Calculated properties

CsVF3 (Pm-3m) was studied in r²SCAN, where its total spin moment per formula unit equals 0.00 μB. Within r²SCAN, ScNi2Ir (P4/mmm, no. 123) is found to have a total spin moment per formula unit of 1.0 μB. TiW2NbCo8 (R3m, no. 160) was studied in DFT-LDA, where its total spin moment per formula unit equals 0.18 μB. Ba2BiH (P4/nmm, no. 129) was studied in r²SCAN+rVV10, where its total spin moment per formula unit equals 0.00 μB. SrCd2Br6 (P-31m, no. 162) was studied in rev-vdW-DF2, where its total spin moment per formula unit equals 0.00 μB. Within r²SCAN, CuInSnGeAs4 (Pc, no. 7) is found to have a total spin moment per formula unit of 0.00 μB. Within r²SCAN+rVV10, Cs8Se3 (Pm-3m) is found to have a total spin moment per formula unit of 0.00 μB. TiVO3 (R3c) was studied in r²SCAN+U, where its total spin moment per formula unit equals 0.00 μB. Within r²SCAN+rVV10, FeTaO4 (P2/c) is found to have a total spin moment per formula unit of 0.00 μB. Within r²SCAN, Li4Ag2V3F18 (C2/m, no. 12) (remark: another spin order may be lower) is found to have a total spin moment per formula unit of 3.00 μB. Rb2AsS3 (C2/m, no. 12) was studied in r²SCAN, where its total spin moment per formula unit equals 0.00 μB. monazite PrPO4 was studied in r²SCAN (remark: 4f moments left out), where its total spin moment per formula unit equals 0.00 μB.